- Al2Co7 (#164): HSE03 (remark: doubtful) unit cell volume (9 atoms) 107.7 Å³
- ThNi2Ge2 (I4/mmm): DFT (r2SCAN) volume of the conventional unit cell 167.6 Å³, number of atoms in the cell 10, volume per atom 16.76 Å³
- BiSbTe2 (P3m1): SevenNet-l3i5+D3(BJ) (machine-learned potential) cell volume V 390.1 Å³, number of formula units Z 3
- Rh2BeSi (P21): DFT (r2SCAN) volume of the conventional unit cell (Z = 2) 96.16 Å³, volume per atom 12.02 Å³
- BaZnAlSi2 (I-4m2): MACE-MPA-0 (machine-learned potential) (remark: doubtful: it relaxed to a cell whose proportions differ from the given one's by over 8%) cell volume (Z = 2) 217.4 Å³, volume per atom 21.74 Å³
- CSe2 (#136): vdW-DF-cx conventional cell volume 180.7 Å³, number of formula units Z 2
- Mo2W6Ta3 (#12): hybrid DFT (HSE06) unit cell volume (22 atoms) 356.7 Å³
- RbGeCl2F (#11): r²SCAN+rVV10 conventional cell volume (Z = 2) 291.2 Å³
- VO2F (#1): DFT (r2SCAN) volume of the conventional unit cell 290.6 Å³, number of formula units Z 6, volume per atom 12.11 Å³
- CrCs2I3Br (#42): r²SCAN+U volume of the conventional unit cell (28 atoms) 1429 Å³
- PtZr6Sb2 (#189): DFT (r2SCAN) volume of the unit cell (Z = 1) 198.2 Å³
- Ti3Si2Ge4 (C2): DFT-PBEsol conventional cell volume (Z = 2) 268.5 Å³
- Bi3TlNa2 (#164): r²SCAN+rVV10 unit cell volume 398.6 Å³, number of atoms in the cell 12, volume per atom 33.22 Å³
- MoZr3N5 (#12): DFT (r2SCAN) unit cell volume (Z = 4) 430.6 Å³
- Cd2PtCa5 (#69): DFT (r2SCAN) cell volume 1916 Å³, number of formula units Z 8, volume per atom 29.93 Å³
- OsTeSe (#198): DFT (r2SCAN) conventional cell volume 239.9 Å³, number of formula units Z 4, volume per atom 19.99 Å³
- Be2TeSe (#115): DFT-PBE unit cell volume (4 atoms) 80.10 Å³, volume per atom 20.03 Å³
- CuGaGe2P4 (P-42m): DFT (r2SCAN) unit cell volume (8 atoms) 154.8 Å³
- zincblende ZnS: DFT-PBEsol volume of the unit cell 153.6 Å³, number of formula units Z 4
- HfDy3Cs3S8 (#166): r²SCAN+rVV10 cell volume (hexagonal axes) 1318 Å³, number of atoms in the cell 45, volume per atom 29.29 Å³
- hcp Cd (#194): MS2 cell volume V (2 atoms) 41.83 Å³
- GaCeO3 (#167): DFT-PBEsol volume of the conventional unit cell (hexagonal axes, Z = 6) 345.5 Å³
- Pt2WTiSi2 (#11): DFT-PBEsol cell volume (Z = 2) 173.4 Å³
- NaMnO2 (P21/c): r²SCAN+U cell volume 85.12 Å³, number of atoms in the cell 8
- La4PdPt7Ag2Ga6 (I-42m): PET-OMat-S (machine-learned potential) conventional cell volume (40 atoms) 807.2 Å³
- BaPtSi3 (I4mm): r²SCAN+SOC volume of the conventional unit cell 196.6 Å³, number of atoms in the cell 10
- wurtzite CdS: MACE-MPA-0 (machine-learned potential) volume of the conventional unit cell (Z = 2) 105.3 Å³
- K5NaSe3 (P-62m): DFT (r2SCAN) unit cell volume 327.4 Å³, number of formula units Z 1, volume per atom 36.38 Å³
- MgZr2Zn (P4/mmm): MS2 unit cell volume 78.71 Å³, number of atoms in the cell 4, volume per atom 19.68 Å³
- SnZnS2 (P4mm): rev-vdW-DF2 unit cell volume 89.77 Å³, number of formula units Z 1
- TaHfC2 (#166): DFT (r2SCAN) cell volume V (hexagonal axes, 12 atoms) 140.6 Å³
- Ba3CaAu2O4Cl2 (Pm): hybrid DFT (HSE06) unit cell volume 291.3 Å³, number of formula units Z 1